Computed values

| Crystal | Symmetry | Theory | Result |
|---|---|---|---|
| CBrN | R3m | r2SCAN+rVV10 | unit cell volume (hexagonal axes, 9 atoms) 188.7 Å³; volume per atom 20.96 Å³ |
| NaCl-type strontium sulphide | - | GGA-PBE | unit cell volume (8 atoms) 222.1 Å³; volume per atom 27.76 Å³ |
| CdAg<sub>6</sub>Mg<sub>5</sub> | C2/m | HSE | unit cell volume 444.3 Å³; number of formula units Z 2; volume per atom 18.51 Å³ |
| NiCuRh<sub>4</sub>La<sub>2</sub>B<sub>2</sub> | I4/mmm | GGA-PBEsol | unit-cell volume 295.1 Å³; number of formula units Z 2 |
| NiAs-type SnCu | P63/mmc | PET-OMAD-S (machine-learned potential) | unit-cell volume 72.99 Å³; number of atoms in the cell 4 |
| A-type praseodymium sesquioxide | - | LAK | cell volume V 82.10 Å³; number of formula units Z 1; volume per atom 16.42 Å³ |
| antiperovskite Mg<sub>3</sub>NAs | - | PET-OMAD-S (machine-learned potential) | unit cell volume (Z = 1) 74.48 Å³ |
| KCoF<sub>3</sub> (potassium cobalt trifluoride) | P4/mmm | PET-OMat-S (machine-learned potential) | volume of the conventional unit cell (Z = 1) 70.01 Å³; volume per atom 14.00 Å³ |
| Nb2V2Pt | P2/m | r²SCAN | conventional cell volume (10 atoms) 155.1 Å³ |
| Zr7C6 | R-3 | GGA-PBEsol | cell volume (hexagonal axes) 537.0 Å³; number of formula units Z 3 |
| ordered GdI<sub>0.5</sub>Cl<sub>2.5</sub> | Pm | r²SCAN | volume of the unit cell 231.9 Å³; number of atoms in the cell 8 |
| Mg4STe3 | Amm2 | r2SCAN+D3(BJ) | unit cell volume 480.9 Å³; number of atoms in the cell 16 |
| IrRu | P-6m2 | GGA-PBE | cell volume 28.28 Å³; number of formula units Z 1 |
| Cd2Ga2O5 | R3m | MACE-MPA-0 (machine-learned potential) | volume of the conventional unit cell (hexagonal axes, 27 atoms) 354.7 Å³ |
| Fe2Si | P-3m1 | AM05 | unit cell volume (Z = 2) 62.41 Å³ |
| TiAgLiMgSe<sub>4</sub> | I-4 | LDA | volume of the unit cell 380.4 Å³; number of formula units Z 2 |
| CuLi<sub>2</sub>Sb | F-43m | GGA-PBE | volume of the unit cell 255.7 Å³; number of atoms in the cell 16 |
| In<sub>6</sub>N<sub>2</sub>P<sub>3</sub>As | Cm | PET-OMat-S (machine-learned potential) | unit cell volume 551.4 Å³; number of formula units Z 2 |
| MnTlSbO<sub>5</sub> | P1 | r2SCAN+U | unit cell volume 124.1 Å³; number of formula units Z 1; volume per atom 15.51 Å³ |
| ZnHgYLa | F-43m | GGA-PBEsol | volume of the conventional unit cell 404.6 Å³; number of formula units Z 4; volume per atom 25.29 Å³ |
| Ti2CS | P63/mmc | GGA-PBEsol | volume of the unit cell (8 atoms) 96.72 Å³; volume per atom 12.09 Å³ |
| Sn<sub>8</sub>CuCo | C222 | GGA-PBE | unit-cell volume 483.3 Å³; number of atoms in the cell 20 |
| alpha-AgGaO2 | R-3m | r²SCAN | unit cell volume (hexagonal axes) 143.6 Å³; number of formula units Z 3 |
| ordered PdIrGe<sub>0.5</sub>Si<sub>1.5</sub> | Pm | PET-OMat-S (machine-learned potential) | unit cell volume 122.2 Å³; number of atoms in the cell 8 |